DFT results

| crystal | space group | case | functional | result |
|---|---|---|---|---|
| HfTaVC2 | C2 | - | WC | mean density of states in a window of roughly ±0.4 eV centred on E_F 0.369 states/eV per atom |
| BaAu2GaAl | I-4m2 | - | hybrid DFT (HSE06) | mean density of states in a window of roughly ±0.4 eV centred on E_F 0.429 states/eV per atom |
| TaVNi6 | Cmmm | - | HISS | mean density of states in a window of roughly ±0.4 eV centred on E_F 0.313 states/eV per atom; max. Γ phonon freq. (computed cell) 298.8 1/cm; mixing energy relative to TaNi3 and VNi3 in the I4/mmm structure 14.71 meV/atom |
| RuPd3Ni2 | P2/m | - | DFT (r2SCAN) | mean density of states in a window of roughly ±0.4 eV centred on E_F 1.656 states/eV per atom; polycrystalline shear modulus in the Voigt-Reuss-Hill approximation 83.25 GPa; Young's modulus (Voigt–Reuss–Hill average) 221.1 GPa; VRH Poisson's ratio 0.328; polycrystalline longitudinal elastic wave velocity v_l 5.389 km s⁻¹; v_t (polycrystal) 2.725 km s⁻¹ |
| Cr6CoRh | Pm-3 | 1 + 1 superlattice | DFT (r2SCAN) | mean density of states in a window of roughly ±0.4 eV centred on E_F 1.026 states/eV per atom; spin polarisation in the vicinity of the Fermi level 5.59 %; highest spin magnetic moment among all atomic sites 1.481 Bohr magnetons |
| Hf3ZrFe4 | P4/mmm | - | DFT (LDA) | mean density of states in a window of roughly ±0.4 eV centred on E_F 0.664 states/eV per atom |
| La5YSb6 | C2/m | - | HISS | mean density of states in a window of roughly ±0.4 eV centred on E_F 0.074 states/eV per atom |
| Mg4La5Al | P4/mmm | neutral Mg antisite on the Al site (MgAl), 40 atoms per supercell | optB88-vdW | mean density of states in a window of roughly ±0.4 eV centred on E_F 0.961 states/eV per atom |
| Pt3Bi2Se2 | I2_13 | Br-on-Se substitution (BrSe), sublattice concentration 1/8 | DFT (r2SCAN) | mean density of states in a window of roughly ±0.4 eV centred on E_F 0.240 states/eV per atom |
| NdIrSi3 | I4mm | neutral Nd vacancy (VNd), 25 atoms per supercell | DFT (r2SCAN) | mean density of states in a window of roughly ±0.4 eV centred on E_F 0.449 states/eV per atom; spin polarisation in the vicinity of the Fermi level 27.63 %; total spin moment per cell 12.76 Bohr magnetons; highest spin magnetic moment among all atomic sites 2.794 Bohr magnetons |
| TaNi2Pd | Pmmn | - | vdW-DF2 | mean density of states in a window of roughly ±0.4 eV centred on E_F 0.597 states/eV per atom |
| HfCo2Au | P4/mmm | - | DFT (LDA) | mean density of states in a window of roughly ±0.4 eV centred on E_F 0.848 states/eV per atom; spin polarisation in the vicinity of the Fermi level -47.81 %; highest spin magnetic moment among all atomic sites 0.486 Bohr magnetons |
| SrInSn4 | Immm | - | WC | mean density of states in a window of roughly ±0.4 eV centred on E_F 0.452 states/eV per atom |
| PtAu2Zn | P4/mmm | - | DFT-PBEsol | mean density of states in a window of roughly ±0.4 eV centred on E_F 0.190 states/eV per atom |
| A15 niobium-three-tin | Pm-3n | Ag-on-Nb substitution (AgNb), sublattice concentration 1/24 | DFT-PBEsol | mean density of states in a window of roughly ±0.4 eV centred on E_F 0.952 states/eV per atom |
| Ni2H | P-3m1 | neutral C interstitial, 27-atom cell | DFT (r2SCAN) | mean density of states in a window of roughly ±0.4 eV centred on E_F 0.991 states/eV per atom; total spin moment per cell 0.000 Bohr magnetons; highest spin magnetic moment among all atomic sites 0.000 Bohr magnetons |
| TiNbC | P3m1 | m/n superlattice, m = 1, n = 1 | DFT (r2SCAN) | mean density of states in a window of roughly ±0.4 eV centred on E_F 0.745 states/eV per atom |
| Hf2TiCrN4 | Cmmm | - | DFT-PBEsol | mean density of states in a window of roughly ±0.4 eV centred on E_F 0.557 states/eV per atom; spin polarisation in the vicinity of the Fermi level 7.22 %; highest spin magnetic moment among all atomic sites 1.708 Bohr magnetons |
| NbZrPt2S8 | C2/m | - | r2SCAN+rVV10 | mean density of states in a window of roughly ±0.4 eV centred on E_F 0.240 states/eV per atom |
| barium iridium trioxide | C2/c | - | hybrid DFT (HSE06) | mean density of states in a window of roughly ±0.4 eV centred on E_F 0.408 states/eV per atom |
| Y2Sn3Sb | I4_1/amd | - | DFT (LDA) | mean density of states in a window of roughly ±0.4 eV centred on E_F 0.380 states/eV per atom |
| Zr5Sn3Si | P6_3/mcm | - | hybrid DFT (HSE06) | mean density of states in a window of roughly ±0.4 eV centred on E_F 0.451 states/eV per atom |
| Hf5C3Sn2 | P-1 | neutral Sn-on-Hf antisite (site 2 of 3), 30-atom cell | hybrid DFT (HSE06) | mean density of states in a window of roughly ±0.4 eV centred on E_F 0.259 states/eV per atom |
| beta-Cr2N | P-31m | - | vdW-DF-cx | mean density of states in a window of roughly ±0.4 eV centred on E_F 1.051 states/eV per atom |
| In7As5Sb2 | Immm | - | DFT (r2SCAN) | mean density of states in a window of roughly ±0.4 eV centred on E_F 0.497 states/eV per atom |
| Pd6ZnIn5 | C2/m | - | HISS | mean density of states in a window of roughly ±0.4 eV centred on E_F 0.262 states/eV per atom |
| Sc2TiN3 | Cmcm | - | DFT-PBEsol | mean density of states in a window of roughly ±0.4 eV centred on E_F 0.219 states/eV per atom; polycrystalline shear modulus in the Voigt-Reuss-Hill approximation 184.9 GPa; Young's modulus (Voigt–Reuss–Hill average) 441.3 GPa; max. Γ phonon freq. (computed cell) 589.5 1/cm; VRH Poisson's ratio 0.194; polycrystalline longitudinal elastic wave velocity v_l 10.09 km s⁻¹ |
| CrPd6Zn | Pmmm | Ni-on-Pd substitution (NiPd) (next to 2 Cr, 8 Pd and 2 Zn), sublattice concentration 1/24 | DFT (r2SCAN) | mean density of states in a window of roughly ±0.4 eV centred on E_F 0.878 states/eV per atom; spin polarisation in the vicinity of the Fermi level -9.63 %; highest spin magnetic moment among all atomic sites 3.469 Bohr magnetons |
| BaZnSn | P63/mmc | Ga substituting for Zn, 1 in 8 | DFT (r2SCAN) | mean density of states in a window of roughly ±0.4 eV centred on E_F 0.348 states/eV per atom |
| BaMg4Ge2Si | P4/mmm | - | r2SCAN+SOC | mean density of states in a window of roughly ±0.4 eV centred on E_F 0.145 states/eV per atom |
| Ba2Mg4Sn3Ge | P-4m2 | - | HISS | mean density of states in a window of roughly ±0.4 eV centred on E_F 0.221 states/eV per atom |
| PdCu6 | R-3m | - | rMS-RPBEl | mean density of states in a window of roughly ±0.4 eV centred on E_F 0.304 states/eV per atom |